formula	symmetry	functional	remark	result
GeSbSe	C2/m	rev-vdW-DF2	-	unit cell volume (12 atoms) 337.4 Å³
AgCu5	Cmmm	r²SCAN	-	unit cell volume (12 atoms) 149.3 Å³
Tl2CoPtF6	P4/mmm	r2SCAN+U	-	unit cell volume 154.8 Å³; number of atoms in the cell 10
Nb2V4MoMn	Cmmm	r²SCAN	-	unit cell volume (16 atoms) 229.7 Å³
Hf3Pd4Sb4	Pm	r²SCAN	-	unit cell volume (Z = 1) 227.9 Å³
NbAgCu4	F-43m	LDA	-	unit cell volume 305.0 Å³; number of atoms in the cell 24
CrFeSi2	Fm-3m	r²SCAN	-	unit cell volume 177.8 Å³; number of formula units Z 4
LuInTa2O8	P2	PBEsol	-	unit cell volume (Z = 1) 147.2 Å³
PbIn	R-3m	LDA	-	unit cell volume (hexagonal axes, 6 atoms) 161.7 Å³
B2 CoAl	Pm-3m	LAK	-	unit cell volume 23.08 Å³; number of atoms in the cell 2
ZrPt2S5Se	P3m1	LDA	-	unit cell volume (9 atoms) 168.8 Å³; volume per atom 18.75 Å³
BaPb3Ga4O10	P1	PBEsol	-	unit cell volume 274.8 Å³; number of formula units Z 1; volume per atom 15.27 Å³
In5GaAsP3Sb2	P1	LDA	-	unit cell volume (12 atoms) 325.3 Å³
monoclinic ZrO2	P21/c	rigid-ion Morse (force field)	-	unit cell volume 141.6 Å³; number of atoms in the cell 12
In5AlP2As4	Cm	PET-OMAD-S+D3(BJ) (machine-learned potential)	-	unit cell volume 612.5 Å³; number of formula units Z 2
NaBiZr2O6	R3	LDA	-	unit cell volume (hexagonal axes, Z = 3) 394.4 Å³
B3Al5As3Sb5	R3m	PET-MAD-S 1.6 (machine-learned potential)	-	unit cell volume (hexagonal axes) 1096 Å³; number of atoms in the cell 48
Sn2SCl2	Pnma	r²SCAN	-	unit cell volume (Z = 4) 569.0 Å³
Mg6SSe5	C2/m	PBEsol	-	unit cell volume 474.0 Å³; number of atoms in the cell 24
RuV2O6	P2_1/c	r2SCAN+U	-	unit cell volume (72 atoms) 726.5 Å³; volume per atom 10.09 Å³
CdLaPt2Al2	P-3m1	LDA	-	unit cell volume (Z = 1) 114.3 Å³
Li4CuOsO6	C2	r2SCAN+U	-	unit cell volume (Z = 2) 216.7 Å³
ordered PbS0.5Se0.5	I4_1/amd	optB88-vdW	-	unit cell volume (16 atoms) 473.1 Å³
Zr2Ta3Ga2Ge2	P2_1/c	r²SCAN	-	unit cell volume (18 atoms) 314.6 Å³
NiPtAgAl	P4mm	SevenNet-l3i5 (machine-learned potential)	doubtful: it relaxed to a cell whose proportions differ from the given one's by over 8%	unit cell volume 58.62 Å³; number of atoms in the cell 4; volume per atom 14.66 Å³
wurtzite-derived BeSiN2	-	r²SCAN	-	unit cell volume (Z = 4) 133.4 Å³; volume per atom 8.335 Å³
Hf2TiTe3H6	Cm	HISS+SOC	-	unit cell volume (24 atoms) 316.6 Å³; volume per atom 13.19 Å³
CrCo2Ru	P4/mmm	r²SCAN	-	unit cell volume 48.84 Å³; number of atoms in the cell 4; volume per atom 12.21 Å³
Fe2NO5	I4_1/amd	PBEsol	-	unit cell volume 315.5 Å³; number of formula units Z 4; volume per atom 9.860 Å³
YBC3	Pbam	PBE	-	unit cell volume 201.2 Å³; number of atoms in the cell 20; volume per atom 10.06 Å³
Sc2InN3	I4/mmm	LDA	-	unit cell volume 136.9 Å³; number of formula units Z 2
PbF3	Fm-3m	PBEsol	-	unit cell volume 723.5 Å³; number of formula units Z 8